First-principles data

| compound | space group | system | functional | result |
|---|---|---|---|---|
| BaSrCuO2Se | I4/mmm, #139 | - | PBEsol+DMFT | largest lasting moment of a d shell in the paramagnet 0.016 μB; largest instantaneous moment of a d shell 0.337 μB; mass enhancement of the quasiparticles 1.002 |
| Mn4RhCo3 intermetallic | I4/mmm, #139 | - | PBEsol+DMFT | largest lasting moment of a d shell in the paramagnet 3.414 μB; largest instantaneous moment of a d shell 3.606 μB |
| chromium titanium telluride (CrTi2Te4) | - | film, in (110) orientation,, approximately 7 Å thick, indexed in the unit cell of the ordered structure | PBEsol+DMFT | largest lasting moment of a d shell in the paramagnet 4.057 μB; largest instantaneous moment of a d shell 4.178 μB |
| hafnium titanium silicide (HfTiSi2) | Amm2, #38 | - | PBEsol+DMFT | largest lasting moment of a d shell in the paramagnet 0.078 μB; largest instantaneous moment of a d shell 1.625 μB; mass enhancement of the quasiparticles 1.096 |